DFT results

CdI2-type germanium diiodide by r²SCAN+rVV10 and r²SCAN -> electron–LO-phonon coupling constant αe 1.75, Eb (electron polaron) 31 meV, electron effective mass including polaronic renormalisation 0.45 m_e, Fröhlich α (holes) 3.75, stabilisation energy of the hole polaron 69 meV, average LO phonon energy 18 meV
AuAl5S8 [No. 216] by DFT (r2SCAN) -> ε(0) 11.3
MgRh2IrO6 [R3], at 300 K by DFT (r2SCAN) -> median phonon mean free path for heat conduction 97 nm, median group velocity of heat-carrying phonons 3.4 km/s, median lifetime of heat-carrying phonons 27 ps
Sc3InO [No. 166], substitutional P impurity at the O site, 1 in 7 by MACE-MPA-0 (machine-learned potential) -> substitution energy 4.16 eV
HoAuSn [F-43m], holes by hybrid DFT (HSE06) -> Seebeck coefficient at 300 K and a carrier concentration of 1e+18 cm⁻³ 300 μV K⁻¹, Seebeck coefficient at 300 K and a carrier concentration of 1e+19 cm⁻³ 294 μV K⁻¹, Seebeck coefficient at 300 K and a carrier concentration of 1e+20 cm⁻³ 119 μV K⁻¹, Seebeck coefficient at 300 K and a carrier concentration of 1e+21 cm⁻³ 28 μV K⁻¹
AgAu2Zn8 [No. 71] by DFT (r2SCAN) -> imaginary part of the dielectric constant due to interband transitions at 0.5 eV 83, imaginary part of the dielectric constant due to interband transitions at 0.75 eV 47, imaginary part of the dielectric constant due to interband transitions at 1 eV 40, imaginary part of the dielectric constant due to interband transitions at 1.25 eV 50, imaginary part of the dielectric constant due to interband transitions at 1.5 eV 38, imaginary part of the dielectric constant due to interband transitions at 2 eV 18
Pd2Pt5Al [No. 139] by DFT (r2SCAN) -> spectral reflectance R(λ) at 450 nm 66 %, spectral reflectance R(λ) at 550 nm 71 %, spectral reflectance R(λ) at 633 nm 72 %, spectral reflectance R(λ) at 650 nm 72 %
barium indium niobate [No. 123] by DFT (r2SCAN) -> elastic constant C11 296 GPa, elastic constant C12 95.9 GPa, elastic constant C13 84.2 GPa, elastic constant C33 234 GPa, elastic constant C44 79.4 GPa, elastic constant C66 91.7 GPa
K3UGe2O8 [No. 164] by r²SCAN+U -> net spin moment 0.00 μB/atom
In3AlP4 [Amm2] by DFT (r2SCAN) -> min. optical phonon freq. at Γ (imag. as negative) 56.78 cm-1, mean phonon thermal conductivity κph at a temperature of 300 K 31.59 W/mK, Tr(κL)/3 at 300 K with zero isotopic mass variance 31.74 W/mK
CeCr(AsO4)2 [P-3] by r²SCAN+U -> unsigned quadrupole coupling constant (QCC) of As 21.8 MHz, maximum arsenic nuclear quadrupole resonance (NQR) frequency 10.9 MHz
GdNi [Cmcm] by r²SCAN+D4 -> heat of formation -0.30 eV/atom [experiment: formation enthalpy = -60 kJ/mol (298 K, high temperature calorimetry)]